Q: What does MS1 give for KScTe2 (R-3m)?
A: The unit cell volume (hexagonal axes, 12 atoms) is 400.2 Å³.

Task: estimate the PBEsol+D3(BJ) result for Sr2BiSbO6 (R-3).
Answer: unit cell volume (hexagonal axes) 442.2 Å³ and number of formula units Z 3

Task: estimate the HSE06 result for O8Sb2SnSr (C2/m).
Answer: conventional cell volume 379.1 Å³ and number of formula units Z 2

Task: estimate the PBEsol result for CHf3N2 (I4/mmm).
Answer: volume of the conventional unit cell 139.5 Å³ and number of atoms in the cell 12

Q: What does r2SCAN give for Cu2GeSSe2 (Cmc21)?
A: The volume of the conventional unit cell (Z = 4) is 489.6 Å³ and the volume per atom is 20.40 Å³.

Task: estimate the PBEsol result for Al2Au3GaS6 (Cm).
Answer: unit cell volume (24 atoms) 517.7 Å³

Task: estimate the HSE06 result for Rb4SSe3 (P3m1).
Answer: volume of the conventional unit cell 306.1 Å³, number of formula units Z 1 and volume per atom 38.26 Å³

Q: What does PET-MAD-S 1.6 (machine-learned potential) give for GeMg4N8Si3 (P1)?
A: The unit cell volume is 174.3 Å³ and the number of formula units Z is 1.

Task: estimate the PBE result for Cd2MgS2Se (P3m1).
Answer: unit cell volume (Z = 1) 158.0 Å³ and volume per atom 26.33 Å³

Q: What does r2SCAN give for AlGaOsSc (P4/nmm)?
A: The volume of the conventional unit cell (Z = 2) is 122.2 Å³.

Q: What does r2SCAN give for Hf2Ti2Cu3 (P6/mmm)?
A: The cell volume V is 109.4 Å³ and the number of atoms in the cell is 7.

Task: estimate the r2SCAN+rVV10 result for MgMo3S4 (P-1).
Answer: unit cell volume (16 atoms) 280.2 Å³

Task: estimate the LDA result for ordered Sn0.5Ge0.5S0.25Se0.75 (Pm).
Answer: volume of the unit cell (8 atoms) 185.6 Å³ and volume per atom 23.20 Å³

Q: What does r2SCAN+SOC give for BW2 (I4/mcm)?
A: The cell volume V (Z = 4) is 147.1 Å³ and the volume per atom is 12.26 Å³.

Q: What does r2SCAN+rVV10 give for AlTe8Ti4 (F-43m)?
A: The volume of the conventional unit cell is 1428 Å³ and the number of atoms in the cell is 52.

Task: estimate the PBE+D3 result for ordered Ga0.5Al0.5Sb (R3m).
Answer: cell volume (hexagonal axes) 357.9 Å³ and number of atoms in the cell 12

Q: What does PET-OMat-S (machine-learned potential) give for ordered Mg0.2Zn0.8S0.2Se0.8 (R3m)?
A: The conventional cell volume (hexagonal axes) is 706.6 Å³ and the number of atoms in the cell is 30.

Task: estimate the r2SCAN result for CrLa2O6 (C2/c).
Answer: volume of the unit cell 513.0 Å³, number of atoms in the cell 36 and volume per atom 14.25 Å³

Task: estimate the r2SCAN result for Bi2Rh3Te (Cmcm).
Answer: unit-cell volume 495.8 Å³ and number of formula units Z 4

Q: What does r2SCAN give for AuCu3-type YIn3 (Pm-3m)?
A: The cell volume (4 atoms) is 98.43 Å³.

Q: What does PBEsol give for Cd2MgS3 (P63mc)?
A: The cell volume is 287.9 Å³, the number of atoms in the cell is 12 and the volume per atom is 23.99 Å³.

Q: What does PET-OMAD-S (machine-learned potential) give for Rh2Y3Zn3 (P-62m)?
A: The conventional cell volume (8 atoms) is 157.7 Å³.

Q: What does LDA give for CaZn2O3 (P3m1)?
A: The unit cell volume is 77.13 Å³ and the number of atoms in the cell is 6.

Task: estimate the r2SCAN result for AlGeInSc (P-1).
Answer: unit cell volume (4 atoms) 77.00 Å³ and volume per atom 19.25 Å³